Calculated properties

| Formula | Symmetry | Case | Functional | Remark | Result |
|---|---|---|---|---|---|
| AgPtF5 | C2/c | holes | r2SCAN with spin–orbit coupling | The undoped crystal's own electrons and holes change the coefficient by 10 μV/K or more up to 10²⁰ per cm³ at 600 K and up to 10²¹ at 900 K, and the second set's often at heavier doping and lower temperature too. Those values, of which some even have their sign reversed, hang on the gap, and on giving electrons and holes the same relaxation time. r2SCAN usually makes a gap too narrow. HSE06 gives these bands a gap of 1.82 eV; The holes are so heavy that they may hop rather than move in bands, which the calculation assumes | Seebeck coefficient at 300 K (doping 1e+18 per cm³) 734 μV/K; Seebeck coefficient at 300 K (doping 1e+19 per cm³) 538 μV/K; Seebeck coefficient at 300 K (doping 1e+20 per cm³) 340 μV/K; Seebeck coefficient at 300 K (doping 1e+21 per cm³) 146 μV/K |
| CuPt-ordered Ga2AsP | R3m | electrons | HSE06 with spin–orbit coupling | - | Seebeck coefficient at 300 K (doping 1e+18 per cm³) -332 μV/K; Seebeck coefficient at 300 K (doping 1e+19 per cm³) -208 μV/K; Seebeck coefficient at 300 K (doping 1e+20 per cm³) -130 μV/K; Seebeck coefficient at 300 K (doping 1e+21 per cm³) -50 μV/K |
| Lu$_2$TiO$_5$ | C2/c, #15 | electrons | r2SCAN with spin–orbit coupling | - | Seebeck coefficient at 300 K (doping 1e+18 per cm³) -723 μV/K; Seebeck coefficient at 300 K (doping 1e+19 per cm³) -525 μV/K; Seebeck coefficient at 300 K (doping 1e+20 per cm³) -327 μV/K; Seebeck coefficient at 300 K (doping 1e+21 per cm³) -136 μV/K |
| Sr$_2$MoO$_5$ | P1, #1 | holes | HSE06 with spin–orbit coupling | The holes are so heavy that they may hop rather than move in bands, which the calculation assumes | Seebeck coefficient at 300 K (doping 1e+18 per cm³) 784 μV/K; Seebeck coefficient at 300 K (doping 1e+19 per cm³) 585 μV/K; Seebeck coefficient at 300 K (doping 1e+20 per cm³) 386 μV/K; Seebeck coefficient at 300 K (doping 1e+21 per cm³) 180 μV/K |
| AgSnVO$_5$ | C2/c, #15 | electrons | r2SCAN with spin–orbit coupling | - | Seebeck coefficient at 300 K (doping 1e+18 per cm³) -528 μV/K; Seebeck coefficient at 300 K (doping 1e+19 per cm³) -332 μV/K; Seebeck coefficient at 300 K (doping 1e+20 per cm³) -150 μV/K; Seebeck coefficient at 300 K (doping 1e+21 per cm³) -40 μV/K |
| In$_5$SnSb$_3$Te | P1, #1 | electrons | HSE06 with spin–orbit coupling | - | Seebeck coefficient at 300 K (doping 1e+18 per cm³) -68 μV/K; Seebeck coefficient at 300 K (doping 1e+19 per cm³) -29 μV/K |
| ordered CaSe$_{0.75}$S$_{0.25}$ | P4/mmm, #123 | holes | r2SCAN with spin–orbit coupling | - | Seebeck coefficient at 300 K (doping 1e+18 per cm³) 477 μV/K; Seebeck coefficient at 300 K (doping 1e+19 per cm³) 286 μV/K; Seebeck coefficient at 300 K (doping 1e+20 per cm³) 124 μV/K; Seebeck coefficient at 300 K (doping 1e+21 per cm³) 29 μV/K |
| SrCuInS$_3$ | P2$_1$/m, #11 | holes | r2SCAN with spin–orbit coupling | The undoped crystal's own electrons and holes change the coefficient by 10 μV/K or more up to 10¹⁸ per cm³ at 900 K, and the second set's often at heavier doping and lower temperature too. Those values hang on the gap, and on giving electrons and holes the same relaxation time. r2SCAN usually makes a gap too narrow. HSE06 gives these bands a gap of 1.67 eV | Seebeck coefficient at 300 K (doping 1e+18 per cm³) 647 μV/K; Seebeck coefficient at 300 K (doping 1e+19 per cm³) 448 μV/K; Seebeck coefficient at 300 K (doping 1e+20 per cm³) 248 μV/K; Seebeck coefficient at 300 K (doping 1e+21 per cm³) 37 μV/K |
| Ca$_5$Si$_2$N$_6$ | C2/m, #12 | holes | HSE06 with spin–orbit coupling | - | Seebeck coefficient at 300 K (doping 1e+18 per cm³) 622 μV/K; Seebeck coefficient at 300 K (doping 1e+19 per cm³) 424 μV/K; Seebeck coefficient at 300 K (doping 1e+20 per cm³) 231 μV/K; Seebeck coefficient at 300 K (doping 1e+21 per cm³) 75 μV/K |
| orthorhombic ruthenium ditelluride | - | holes | r2SCAN with spin–orbit coupling | The undoped crystal's own electrons and holes change the coefficient by 10 μV/K or more up to 10¹⁸ per cm³ at 600 K and up to 10¹⁹ at 900 K, and the second set's often at heavier doping and lower temperature too. Those values hang on the gap, and on giving electrons and holes the same relaxation time. r2SCAN usually makes a gap too narrow. HSE06 gives these bands a gap of 0.97 eV | Seebeck coefficient at 300 K (doping 1e+18 per cm³) 437 μV/K; Seebeck coefficient at 300 K (doping 1e+19 per cm³) 245 μV/K; Seebeck coefficient at 300 K (doping 1e+20 per cm³) 90 μV/K; Seebeck coefficient at 300 K (doping 1e+21 per cm³) 35 μV/K |
| alpha-calcium difluoride | - | holes | HSE06 with spin–orbit coupling | - | Seebeck coefficient at 300 K (doping 1e+18 per cm³) 750 μV/K; Seebeck coefficient at 300 K (doping 1e+19 per cm³) 552 μV/K; Seebeck coefficient at 300 K (doping 1e+20 per cm³) 355 μV/K; Seebeck coefficient at 300 K (doping 1e+21 per cm³) 171 μV/K |
| B2 RhAl | Pm-3m | holes | HSE06 with spin–orbit coupling | - | Seebeck coefficient at 300 K (doping 1e+18 per cm³) -3 μV/K; Seebeck coefficient at 300 K (doping 1e+19 per cm³) -3 μV/K; Seebeck coefficient at 300 K (doping 1e+20 per cm³) -3 μV/K; Seebeck coefficient at 300 K (doping 1e+21 per cm³) -2 μV/K |
| Ag$_3$Sc(AsO$_4$)$_2$ | C2/m, #12 | holes | r2SCAN with spin–orbit coupling | The undoped crystal's own electrons and holes change the coefficient by 10 μV/K or more up to 10¹⁸ per cm³ at 900 K, and the second set's often at heavier doping and lower temperature too. Those values hang on the gap, and on giving electrons and holes the same relaxation time. r2SCAN usually makes a gap too narrow. HSE06 gives these bands a gap of 2.61 eV; The holes are so heavy that they may hop rather than move in bands, which the calculation assumes | Seebeck coefficient at 300 K (doping 1e+18 per cm³) 762 μV/K; Seebeck coefficient at 300 K (doping 1e+19 per cm³) 563 μV/K; Seebeck coefficient at 300 K (doping 1e+20 per cm³) 365 μV/K; Seebeck coefficient at 300 K (doping 1e+21 per cm³) 168 μV/K |
| DyCuSn | P63/mmc | holes | r2SCAN with spin–orbit coupling | The undoped crystal's own electrons and holes change the coefficient by 10 μV/K or more up to 10²¹ per cm³ at 300 K, up to 10²¹ at 600 K and up to 10²¹ at 900 K, and the second set's often at heavier doping and lower temperature too. Those values, of which some even have their sign reversed, hang on the overlap, and on giving electrons and holes the same relaxation time. r2SCAN can close a real gap. In the DFT code and without spin-orbit coupling, HSE06 gives these bands no gap | Seebeck coefficient at 300 K (doping 1e+18 per cm³) -3 μV/K; Seebeck coefficient at 300 K (doping 1e+19 per cm³) -3 μV/K; Seebeck coefficient at 300 K (doping 1e+20 per cm³) -3 μV/K; Seebeck coefficient at 300 K (doping 1e+21 per cm³) -4 μV/K |
| β-gallium monoselenide | - | holes | r2SCAN with spin–orbit coupling | - | Seebeck coefficient at 300 K (doping 1e+18 per cm³) 434 μV/K; Seebeck coefficient at 300 K (doping 1e+19 per cm³) 242 μV/K; Seebeck coefficient at 300 K (doping 1e+20 per cm³) 86 μV/K |
| DyAgTe$_2$ | P-42$_1$m, #113 | holes | r2SCAN with spin–orbit coupling | The undoped crystal's own electrons and holes change the coefficient by 10 μV/K or more up to 10¹⁸ per cm³ at 900 K, and the second set's often at heavier doping and lower temperature too. Those values hang on the gap, and on giving electrons and holes the same relaxation time. r2SCAN usually makes a gap too narrow. In the DFT code and without spin-orbit coupling, HSE06 gives these bands a gap of 1.42 eV | Seebeck coefficient at 300 K (doping 1e+18 per cm³) 398 μV/K; Seebeck coefficient at 300 K (doping 1e+19 per cm³) 225 μV/K; Seebeck coefficient at 300 K (doping 1e+20 per cm³) 102 μV/K; Seebeck coefficient at 300 K (doping 1e+21 per cm³) 37 μV/K |